Computed values

Formula  Space group  System  Method  Result
cubic Al1 Ca1 Cu1 La1  F$\bar{4}$3m  -  r²SCAN  mean Bader basin volume (Ca) 14.8 Å³; mean Bader basin volume (La) 25.8 Å³; mean Bader basin volume (Cu) 27.1 Å³; mean Bader basin volume (Al) 33.7 Å³
FeCr2Se4  C2/m  -  r²SCAN  free path beyond which half of the heat is carried at 300 K by the Boltzmann equation in r2SCAN 18.4 nm; share of the heat-carrying phonons' scattering that is by four-phonon collisions at 300 K by the Boltzmann equation in r2SCAN 10.3 %
trigonal Bi3 Mn4 N1 O15  P312  -  r2SCAN+U+rVV10  highest phonon frequency 1404 cm-1; highest longitudinal phonon frequency at gamma 1384 cm-1; mean phonon frequency 410 cm-1; Debye temperature of the mean phonon frequency 786 K; widest phonon gap 284 cm-1; zero point energy 76.2 meV/atom
orthorhombic Cu1 Ru5 Y6  Cmmm  -  r²SCAN  interband ε2 (3 eV) 10; interband ε2 (5 eV) 9.4
tetragonal Co1 Hf3 Ni2  P4/mmm  -  r²SCAN  absorption of a small sphere in water (400 to 700 nm) 16 μm²/μm³; absorption of a small sphere in water (700 to 1350 nm) 8.4 μm²/μm³
CoIn8  P-62m  -  GGA-PBEsol  lattice constant a 7.797 Å; lattice constant c 3.898 Å; density 7.909 g/cm³; mean distance to the nearest neighbour 2.801 Å
triclinic Cr2 O12 Si5  P$\bar{1}$  -  r2SCAN+U  density 2.67 g/cm³
rhombohedral CNH$_6$F  R3m  +1.5% (0001) biaxial strain, out-of-plane dimension fixed  HSE06+D3  calculated smallest direct gap 8.399 eV; energy relative to the unstrained cell 0.323 meV/atom; mean in-plane stress, positive in tension 0.989 GPa